Q: What does r²SCAN give for Sn2MgY in No. 123?
A: The intensity reflection coefficient at 450 nm is 59 %, the intensity reflection coefficient at 550 nm is 59 %, the intensity reflection coefficient at 633 nm is 63 % and the intensity reflection coefficient at 650 nm is 64 %.

Q: What does r²SCAN give for NiSrSi3 in No. 107?
A: The intensity reflection coefficient at 450 nm is 55 %, the intensity reflection coefficient at 550 nm is 48 %, the intensity reflection coefficient at 633 nm is 48 % and the intensity reflection coefficient at 650 nm is 48 %.

Task: estimate the r²SCAN result for CuIrRhBa in No. 160.
Answer: intensity reflection coefficient at 450 nm 49 %, intensity reflection coefficient at 550 nm 49 %, intensity reflection coefficient at 633 nm 47 % and intensity reflection coefficient at 650 nm 47 %

Q: What does r²SCAN give for W2RhIr in Pmmm?
A: The intensity reflection coefficient at 450 nm is 59 %, the intensity reflection coefficient at 550 nm is 62 %, the intensity reflection coefficient at 633 nm is 59 % and the intensity reflection coefficient at 650 nm is 59 %.

Q: What does r²SCAN give for Y3Pd7Au2 in R-3m?
A: The intensity reflection coefficient at 450 nm is 59 %, the intensity reflection coefficient at 550 nm is 58 %, the intensity reflection coefficient at 633 nm is 60 % and the intensity reflection coefficient at 650 nm is 60 %.

Task: estimate the r²SCAN result for TaV2Fe3 in P4/mmm.
Answer: intensity reflection coefficient at 450 nm 51 %, intensity reflection coefficient at 550 nm 49 %, intensity reflection coefficient at 633 nm 53 % and intensity reflection coefficient at 650 nm 54 %

Task: estimate the r2SCAN+rVV10 result for Y4GePTe2 in No. 10.
Answer: intensity reflection coefficient at 450 nm 32 %, intensity reflection coefficient at 550 nm 32 %, intensity reflection coefficient at 633 nm 35 % and intensity reflection coefficient at 650 nm 35 %

Task: estimate the r²SCAN result for ZnBa2Si in No. 11.
Answer: intensity reflection coefficient at 450 nm 43 %, intensity reflection coefficient at 550 nm 39 %, intensity reflection coefficient at 633 nm 39 % and intensity reflection coefficient at 650 nm 40 %

Task: estimate the r²SCAN result for Al4ZnY5 in No. 123.
Answer: intensity reflection coefficient at 450 nm 57 %, intensity reflection coefficient at 550 nm 60 %, intensity reflection coefficient at 633 nm 62 % and intensity reflection coefficient at 650 nm 61 %

Task: estimate the r²SCAN result for SnFe2MnN in No. 123.
Answer: intensity reflection coefficient at 450 nm 51 %, intensity reflection coefficient at 550 nm 52 %, intensity reflection coefficient at 633 nm 53 % and intensity reflection coefficient at 650 nm 53 %

Q: What does r²SCAN give for Sc2Zn3Ga2 in C2/m?
A: The intensity reflection coefficient at 450 nm is 48 %, the intensity reflection coefficient at 550 nm is 52 %, the intensity reflection coefficient at 633 nm is 52 % and the intensity reflection coefficient at 650 nm is 51 %.

Q: What does r²SCAN give for Al2AuSc in No. 123?
A: The intensity reflection coefficient at 450 nm is 52 %, the intensity reflection coefficient at 550 nm is 52 %, the intensity reflection coefficient at 633 nm is 59 % and the intensity reflection coefficient at 650 nm is 59 %.

Task: estimate the r²SCAN result for Rh7Zr4Si6 in No. 229.
Answer: intensity reflection coefficient at 450 nm 51 %, intensity reflection coefficient at 550 nm 49 %, intensity reflection coefficient at 633 nm 53 % and intensity reflection coefficient at 650 nm 55 %

Task: estimate the r²SCAN result for CsCl-type MgEr.
Answer: intensity reflection coefficient at 450 nm 53 %, intensity reflection coefficient at 550 nm 55 %, intensity reflection coefficient at 633 nm 55 % and intensity reflection coefficient at 650 nm 56 %

Q: What does r²SCAN give for Al4Ga3Ba in No. 123?
A: The intensity reflection coefficient at 450 nm is 68 %, the intensity reflection coefficient at 550 nm is 60 %, the intensity reflection coefficient at 633 nm is 64 % and the intensity reflection coefficient at 650 nm is 65 %.

Task: estimate the r²SCAN result for AlCa in No. 139.
Answer: intensity reflection coefficient at 450 nm 55 %, intensity reflection coefficient at 550 nm 61 %, intensity reflection coefficient at 633 nm 60 % and intensity reflection coefficient at 650 nm 60 %

Q: What does r²SCAN give for Zn2La3Ca in No. 123?
A: The intensity reflection coefficient at 450 nm is 63 %, the intensity reflection coefficient at 550 nm is 59 %, the intensity reflection coefficient at 633 nm is 64 % and the intensity reflection coefficient at 650 nm is 64 %.

Q: What does r2SCAN+rVV10 give for CaCoP in P4/nmm?
A: The intensity reflection coefficient at 450 nm is 40 %, the intensity reflection coefficient at 550 nm is 48 %, the intensity reflection coefficient at 633 nm is 47 % and the intensity reflection coefficient at 650 nm is 46 %.

Task: estimate the r²SCAN result for SrY2S3 in Immm.
Answer: intensity reflection coefficient at 450 nm 4 %, intensity reflection coefficient at 550 nm 45 %, intensity reflection coefficient at 633 nm 72 % and intensity reflection coefficient at 650 nm 75 %

Q: What does r2SCAN+rVV10 give for Sn3Sb2Se6 in No. 147?
A: The intensity reflection coefficient at 450 nm is 45 %, the intensity reflection coefficient at 550 nm is 42 %, the intensity reflection coefficient at 633 nm is 44 % and the intensity reflection coefficient at 650 nm is 44 %.

Task: estimate the r²SCAN result for PdRhNiTi in No. 47.
Answer: intensity reflection coefficient at 450 nm 67 %, intensity reflection coefficient at 550 nm 68 %, intensity reflection coefficient at 633 nm 66 % and intensity reflection coefficient at 650 nm 66 %

Q: What does r2SCAN+rVV10 give for Y3As2Te in P-3m1?
A: The intensity reflection coefficient at 450 nm is 33 %, the intensity reflection coefficient at 550 nm is 27 %, the intensity reflection coefficient at 633 nm is 26 % and the intensity reflection coefficient at 650 nm is 25 %.

Task: estimate the r²SCAN result for Pt6Ca2Ge3 in No. 189.
Answer: intensity reflection coefficient at 450 nm 50 %, intensity reflection coefficient at 550 nm 48 %, intensity reflection coefficient at 633 nm 50 % and intensity reflection coefficient at 650 nm 52 %

Task: estimate the r²SCAN result for La2H5 in No. 141.
Answer: intensity reflection coefficient at 450 nm 20 %, intensity reflection coefficient at 550 nm 15 %, intensity reflection coefficient at 633 nm 18 % and intensity reflection coefficient at 650 nm 21 %

Task: estimate the r²SCAN result for MgWRu2 in Fm-3m.
Answer: intensity reflection coefficient at 450 nm 64 %, intensity reflection coefficient at 550 nm 59 %, intensity reflection coefficient at 633 nm 57 % and intensity reflection coefficient at 650 nm 57 %

Task: estimate the r²SCAN result for Sn2Ca5 in No. 66.
Answer: intensity reflection coefficient at 450 nm 49 %, intensity reflection coefficient at 550 nm 53 %, intensity reflection coefficient at 633 nm 53 % and intensity reflection coefficient at 650 nm 53 %

Q: What does r²SCAN give for ordered Hf2BiAs0.5P0.5 in No. 164?
A: The intensity reflection coefficient at 450 nm is 45 %, the intensity reflection coefficient at 550 nm is 44 %, the intensity reflection coefficient at 633 nm is 44 % and the intensity reflection coefficient at 650 nm is 44 %.

Task: estimate the r²SCAN result for La2Rh2Cu in C2/c.
Answer: intensity reflection coefficient at 450 nm 52 %, intensity reflection coefficient at 550 nm 52 %, intensity reflection coefficient at 633 nm 53 % and intensity reflection coefficient at 650 nm 53 %

Q: What does r²SCAN give for Sn3Pt2La3 in No. 63?
A: The intensity reflection coefficient at 450 nm is 46 %, the intensity reflection coefficient at 550 nm is 48 %, the intensity reflection coefficient at 633 nm is 49 % and the intensity reflection coefficient at 650 nm is 49 %.

Q: What does r²SCAN give for Mg6Al7 in R-3m?
A: The intensity reflection coefficient at 450 nm is 85 %, the intensity reflection coefficient at 550 nm is 86 %, the intensity reflection coefficient at 633 nm is 86 % and the intensity reflection coefficient at 650 nm is 86 %.

Task: estimate the r2SCAN+rVV10 result for SnAg4Sr2Sb3 in No. 115.
Answer: intensity reflection coefficient at 450 nm 42 %, intensity reflection coefficient at 550 nm 36 %, intensity reflection coefficient at 633 nm 39 % and intensity reflection coefficient at 650 nm 41 %

Task: estimate the r²SCAN result for Zn8Ir4La in No. 139.
Answer: intensity reflection coefficient at 450 nm 44 %, intensity reflection coefficient at 550 nm 42 %, intensity reflection coefficient at 633 nm 54 % and intensity reflection coefficient at 650 nm 57 %